Calculated properties

Task: estimate the r2SCAN meta-GGA result for Ac3Si6N11 [Pmmn, No. 59].
Answer: net magnetic moment 0.0 μB/atom

Q: What does r²SCAN + spin-orbit coupling give for hole carriers in Bi2Si2O7 [C2/m, No. 12]?
A: The Seebeck coefficient at 300 K (doping 1e+18 per cm³) is 565 μV/K, the Seebeck coefficient at 300 K (doping 1e+19 per cm³) is 368 μV/K, the Seebeck coefficient at 300 K (doping 1e+20 per cm³) is 182 μV/K and the Seebeck coefficient at 300 K (doping 1e+21 per cm³) is 50 μV/K.

Q: What does r2SCAN meta-GGA give for CuIrTi2Ge2 [I-42d, No. 122]?
A: The theoretical least direct gap is 0.61 eV.

Task: estimate the r2SCAN meta-GGA result for CuSb2 [Pnnm, No. 58].
Answer: states at the Fermi level 0.42 per eV per atom